{"formula": "SrAgPuS3", "sg": "Cmcm", "xc": "r2SCAN", "net moment [μB/formula unit]": 5.00}
{"formula": "ZnAl10O16", "sg": "R3m", "xc": "r2SCAN+rVV10", "magnetic moment per formula unit [μB]": 0.00}
{"formula": "Li5AlS4", "sg": "Pm", "xc": "HSE06", "magnetic moment [μB per formula unit]": 0.00}
{"formula": "BaSm2Mn2Sb4", "sg": "I-42d", "xc": "r2SCAN", "remark": "4f moments left out", "total spin moment [μB per formula unit]": 0.00}
{"formula": "MnB11S12O54", "sg": "P1", "xc": "r2SCAN+rVV10", "remark": "the magnetic order is undecided", "total magnetic moment per formula unit [μB]": 4.00}
{"formula": "Ni5O6", "sg": "C2/m", "xc": "r2SCAN", "total spin moment [μB/formula unit]": 0.00}
{"formula": "CaSb4O9", "sg": "P2/c", "xc": "HSE06", "total magnetic moment [μB per formula unit]": 0.00}
{"formula": "Ti2GeO3", "sg": "Pmc2_1", "xc": "r2SCAN+U", "magnetic moment [μB per formula unit]": 0.00}
{"formula": "YZr2P3", "sg": "Immm", "xc": "r2SCAN", "total spin moment per formula unit [μB]": 0.00}
{"formula": "HgCd2Te3", "sg": "Imm2", "xc": "r2SCAN", "net moment [μB/formula unit]": 0.00}
{"formula": "EuCo2P2", "sg": "I4/mmm", "xc": "HSE06", "total magnetic moment [μB per formula unit]": 8.88}
{"formula": "double perovskite NaBa2ReO6", "xc": "r2SCAN+rVV10", "net magnetic moment [μB/formula unit]": 0.00}
{"formula": "SnBi2Sb2", "sg": "P3m1", "xc": "r2SCAN+rVV10", "net magnetic moment [μB per formula unit]": 0.00}
{"formula": "Sr3MnSb2O9", "sg": "P-3m1", "xc": "r2SCAN+U", "magnetic moment [μB per formula unit]": 0.00}
{"formula": "manganese(II) selenite", "sg": "Pnma", "xc": "r2SCAN+rVV10", "magnetic moment [μB per formula unit]": 0.00}
{"formula": "GaSiO3", "sg": "P-31m", "xc": "r2SCAN", "total magnetic moment [μB/formula unit]": 0.00}
{"formula": "BaCa2V6O15", "sg": "P1", "xc": "PBE+U", "total spin moment [μB/formula unit]": 0.00}
{"formula": "Sc3RhSi3", "sg": "Pnma", "xc": "PBEsol", "total spin moment [μB/formula unit]": 0.00}
{"formula": "Sr2RuZnO6", "sg": "I4/m", "xc": "r2SCAN", "net magnetic moment [μB/formula unit]": 2.0}
{"formula": "NaLiCdSnS4", "sg": "P2/c", "xc": "HSE06+D3", "net magnetic moment [μB/formula unit]": 0.00}
{"formula": "CaIrO3", "sg": "Cmcm", "xc": "LDA", "net magnetic moment [μB per formula unit]": 0.00}
{"formula": "Hf2NbFe8Al", "sg": "R3m", "xc": "r2SCAN", "total magnetic moment [μB per formula unit]": 15.11}
{"formula": "Co3Pd", "sg": "I4/mmm", "xc": "LDA+SOC", "net magnetic moment [μB per formula unit]": 5.38}
{"formula": "Hf2NiAl3", "sg": "P6_3/mmc", "xc": "r2SCAN", "total magnetic moment [μB per formula unit]": 1.33}
{"formula": "InTi3Se6", "sg": "P-3m1", "xc": "r2SCAN+rVV10", "total magnetic moment [μB per formula unit]": 0.00}
{"formula": "KCdAs", "sg": "P-6m2", "xc": "HSEsol", "net magnetic moment [μB per formula unit]": 0.00}
{"formula": "FeSnOS", "sg": "P4/nmm", "xc": "r2SCAN", "total magnetic moment [μB/formula unit]": 0.00}
{"formula": "Zn2SnGeN4", "sg": "I-42m", "xc": "r2SCAN", "magnetic moment [μB per formula unit]": 0.00}
{"formula": "Ag2IF·H2O", "sg": "P2_1", "xc": "r2SCAN+D4", "magnetic moment [μB per formula unit]": 0.00}
{"formula": "Sr2ZrIrO6", "sg": "P4/mmm", "xc": "SCAN", "remark": "doubtful; another spin order may be lower", "total magnetic moment [μB/formula unit]": 1.06}
{"formula": "Ca3La7Ce3N13", "sg": "Cm", "xc": "r2SCAN", "magnetic moment [μB per formula unit]": 0.00}
{"formula": "rock-salt barium monoselenide", "xc": "r2SCAN+rVV10", "magnetic moment per formula unit [μB]": 0.00}